Calculated properties

HSE06 predicts that the complex formed by Al incorporated on the Ti sublattice and Nb incorporated on the Ti sublattice in anatase TiO2 [I4_1/amd, #141] (remark: the host may rearrange around Al_Ti–Nb_Ti(+2); the host may rearrange around Al_Ti(+1)) has an association energy for Fermi level at the host's own trapped hole's level (isolated defects minus complex) of 0.02 eV. HSE06+SOC gives holes in Ba7Cl2F12 [P-6, #174] (remark: The holes are so heavy that they may hop rather than move in bands, which the calculation assumes) a Seebeck coefficient (1e+18 cm⁻³ doping, 600 K) of 724 μV K⁻¹, a Seebeck coefficient (1e+19 cm⁻³ doping, 600 K) of 526 μV K⁻¹, a Seebeck coefficient (1e+20 cm⁻³ doping, 600 K) of 327 μV K⁻¹ and a Seebeck coefficient (1e+21 cm⁻³ doping, 600 K) of 130 μV K⁻¹. r2SCAN+rVV10 gives a substitutionally disordered alloy of MoSe0.514S1.486 [R3m, #160] an average molybdenum–sulfur nearest-neighbour (NN) separation of 2.40 angstrom and an average molybdenum–selenium nearest-neighbour (NN) separation of 2.52 angstrom. r²SCAN gives Ba on Zr's site in monoclinic ZrO2 [P21/c] (remark: the host may rearrange around Ba_Zr(0)) an ε(0/2-) − Ev of 0.83 eV. r²SCAN gives Nd4Si2O7Se3 [I41/amd] a mean Nd Bader volume of 17.3 Å^3, a mean Si Bader volume of 2.8 Å^3, a mean O Bader volume of 14.1 Å^3 and a mean Se Bader volume of 30.9 Å^3. r²SCAN predicts that Mg3La3Pt2Pd [P-62m, #189] ((0001) plane strained biaxially by +1%) has an out-of-plane strain normal to (0001) of -1.143 %. r²SCAN predicts that SrPd4Bi2 [P4_2/mnm, #136] has a Pd quadrupolar coupling constant CQ (absolute value) of 31.1 MHz, a highest Pd NQR frequency of 9.16 MHz, a principal EFG component Vzz at the Bi site of -31.8 ×10²¹ V/m², a bismuth electric field gradient (EFG) asymmetry parameter of 0.98, a Bi quadrupolar coupling constant CQ (absolute value) of 325 MHz and a highest Bi NQR frequency of 49.6 MHz. r2SCAN+rVV10 predicts that the zirconium ditelluride/monolayer gallium telluride junction has an unrelaxed work of separation W_sep of 0.256 J/m², a vertical separation dz at the interface of 3.53 angstrom, a contact work function of 5.04 eV and a vacuum level with the sheet relative to that without it of -0.167 eV. r2SCAN with HSE06 band edges gives a Li-on-Zn antisite defect in wurtz-kesterite Li2ZnSnSe4 (at the allowed chemical potentials that minimize its formation energy) a formation energy ΔEf with the Fermi level at the center of the bandgap of 0.09 eV. HSE06+SOC predicts that electron carriers in La2N2Se [C2/c, #15] has a largest ratio of power factor to scattering time at 300 K with a thermopower of at least 100 μV/K in magnitude of 18 ×10¹⁰ W/(m K² s). r²SCAN predicts that a (112)-oriented double perovskite La2MgZrO6 surface has a surface IP of 6.01 eV. r2SCAN+rVV10 predicts that BaEuI2F2 [P4mm, #99] has a convex hull distance ΔE_hull of 23 meV/atom, an E_coh per atom of 4.68 eV/atom, a ρ of 5.99 g cm⁻³ and a SOC-corrected formation energy of -3.119 eV/atom. r²SCAN gives V2FeNiIr2Al2 [P-4m2] a magnetization of 0.21 T and a spin polarization at the Fermi level of 6 %. r²SCAN predicts that CaSc2Au4In [R-3m] has a lightness (L*) of 78, an a* coordinate in CIELAB color space of 2, a CIE b* of 3 and a metric chroma C*ab of 4. r2SCAN with HSE06 band edges gives N incorporated on the O sublattice in Tm4O4(BO3)Cl [P2_1/c, #14] (4e site (0.27, 0.11, 0.96)) a N_unpaired (q = +2) of 1, a N_unpaired (q = +1) of 0.00, a N_unpaired (q = 0) of 1 and a N_unpaired (q = -1) of 0.00. r2SCAN+rVV10 gives amorphous La40Hf33Al27 oxide (remark: a learned potential made the glass) a mass density of 6.66 g cm⁻³. RPA predicts that rock salt ZrC [Fm-3m, #225] (geometry: r2SCAN) (remark: from hcp Zr) has a formation energy from the elements of -1.00 eV/atom. As measured, it has a formation enthalpy of -48.5 kcal/mol (298 K). r²SCAN gives TaMnNi4 [F-43m, #216] a site-projected magnetic moment of Ta of -0.21 μ_B, a site-projected magnetic moment of Mn of 3.74 μ_B and a site-projected magnetic moment of Ni of 0.35 μ_B. r2SCAN+SOC predicts that AcNpO5 [Immm, #71] has a valence-band spin splitting Δv of 0.00 meV, a coefficient α of the SOC-induced valence-band spin splitting of 0.00 eV Å, a spin-orbit-induced spin splitting in the conduction band of 0.00 meV and a linear spin-splitting coefficient of the conduction band of 0.00 eV Å. r2SCAN with HSE06 band edges predicts that CaMg on amorphous HfO2 (remark: a learned potential made the glass; doubtful) has a p-type SBH of 4.58 eV. r²SCAN gives FeNi3 [Pmmm] a plasma frequency ωp of 6.68 eV, an rms Fermi velocity ⟨v_F²⟩^(1/2) of 4.99 ×10⁵ m/s, an interconnect figure of merit ρλ of 7.24 ×10⁻¹⁶ Ω m², a plasma frequency along the direction where it is lowest of 6.19 eV, a ħω_p (max) of 7.55 eV and a product of resistivity and electron mean free path along the most favourable axis of 4.61 ×10⁻¹⁶ Ω m². r2SCAN+rVV10 predicts that RbInPaCl6 [P-31c, #163] has an In quadrupolar coupling constant CQ (absolute value) of 53.6 MHz, a highest In NQR frequency of 8.94 MHz, a principal EFG component Vzz at the Cl site of 3.85 ×10²¹ V/m², a chlorine electric field gradient (EFG) asymmetry parameter of 0.56, a Cl quadrupolar coupling constant CQ (absolute value) of 7.60 MHz and a highest Cl NQR frequency of 3.99 MHz. r²SCAN gives Zr2CSb [P6_3/mmc, #194] a small-sphere absorption in water over the 400–700 nm range of 17 μm²/μm³ and a small-sphere absorption in water over the 700–1350 nm range of 5.6 μm²/μm³. HSE06 gives a neutral W monovacancy in B2 WMo [Pm-3m, #221] (32-atom supercell, Mo-rich conditions) (remark: doubtful: it includes the strain energy of another functional's geometry) a defect formation energy of 4.15 eV. r²SCAN gives YVFe4 [F-43m, #216] a cell volume per atom of 14.8 A^3/atom. r²SCAN predicts that W3Mo [Pm-3n, #223] has a cell volume per atom of 16.1 A^3/atom. HSE06 predicts that ZnWO4 [C2, #5] has a computed electronic band gap of 2.56 eV. HSE06 gives Mo incorporated on the Sn site in glassy Sn0.3333O0.6667 (average over sites) (remark: this method failed its lab check; a learned potential made the glass; only 2 of 6 sites gave a value) an ε(0/-) − Ev of 3.39 eV, an Ec − ε(0/-) of -1.01 eV, an ε(+/-) − Ev of 3.23 eV and an Ec − ε(+/-) of -0.86 eV. r²SCAN predicts that LaCo3Zn2 [P6/mmm] has an energy width ΔE of the hyperbolic window of 0.00 eV and an average interband ε₂ between 800 and 2500 nm of 33. r2SCAN+U gives AgZnNi2F8 [C2/m, #12] (absolute temperature 300 K) a median mean free path of heat carriers of 10 nm, a median velocity of the phonons responsible for heat conduction of 2.4 km/s and a median lifetime of heat-carrying phonons of 3.8 ps. HSEsol predicts that Hg4CdSe4Te [Imm2, #44] has a computed electronic band gap of 0.00 eV. r2SCAN+rVV10 predicts that Mg(BF4)3 [P63/m] has a mean Mg Bader volume of 4.8 Å^3, a mean B Bader volume of 1.0 Å^3 and a mean F Bader volume of 13.3 Å^3.